DFT results

PBEsol, with HSE06's band energies predicts that Th2CO2 [P-3m1] (carriers: both) has a relative contribution of acoustic phonons to the resistivity for conduction electrons, to the nearest 5 per cent of 5 %, a HSE06 electron DOS effective mass of 1.40 m₀, a hole mobility μh along the most favorable axis, calculated with full matrix elements of 8 cm²/Vs, an in-plane hole mobility (ab plane of a tetragonal, trigonal or hexagonal crystal) of 6 cm²/Vs, a c-axis hole mobility (tetragonal, trigonal or hexagonal crystal) of 8 cm²/Vs and a μ(m*_DOS/m0)^(3/2) for holes of 87 cm²/Vs.
PBEsol, with HSE06's band energies gives Ag2GeS3 [Cc] a relative contribution of acoustic phonons to the resistivity for conduction electrons, to the nearest 5 per cent of 5 %, a momentum relaxation time τm of electrons of 37 fs, a mobility of electrons along the most favourable axis, calculated with full matrix elements of 270 cm²/Vs, a magnitude of the thermoelectric power α for electron doping of 10¹⁸ cm⁻³ within that model of 300 uV/K, a HSE06 electron DOS effective mass of 0.26 m₀ and a product of the electron mobility and the 3/2 power of the relative DOS effective mass of 32 cm²/Vs.